{"compound": "LaAgMgIn4", "space_group": "P4/mmm, tetragonal", "method": "SOGGA", "lowest optical phonon at the zone centre (negative if imaginary) [cm⁻¹]": 58.68}
{"compound": "rock-salt MgO", "system": "Al_Mg-B_Mg associate", "method": "HSE", "remark": "Al_Mg–B_Mg(-1) has rearranged away from the named sites; Al_Mg–B_Mg(-3) can rearrange into a lower defect; Al_Mg–B_Mg(-3) has rearranged away from the named sites; the host may rearrange around Al_Mg–B_Mg(-3); some electrons of Al_Mg–B_Mg(-3) may be the host's own; Al_Mg–B_Mg can rearrange into a lower defect", "transition level above valence band (-1/-3) [eV]": 6.32, "transition level below conduction band (-1/-3) [eV]": 0.22}
{"compound": "AuCl2", "space_group": "P-1", "method": "r²SCAN", "r2SCAN gap without the coupling [eV]": 0.83}
{"compound": "spinel CdAl2O4", "space_group": "Fd-3m, cubic", "method": "HSE", "computed least direct gap [eV]": 4.48, "computed band gap with spin-orbit coupling [eV]": 4.47}